First-principles data

According to GGA-PBEsol, MgCeSn (I4/mmm) has a unit cell volume (12 atoms) of 315.3 Å³.

At the r2SCAN meta-GGA level, Ca3PaZr2P6 (C2/m) shows a unit cell volume (Z = 2) of 529.0 Å³.